When Y2LaP3 in #71 is calculated with HSE06, the calculated band gap is 0.00 eV.